First-principles data

TM gives an In<sub>Ga</sub> center in tetragonal NiGa<sub>4</sub>Al in I4/mcm (1/16 substitution) (remark: doubtful) a density of states within about 0.4 eV of the Fermi level of 0.234 states/eV per atom.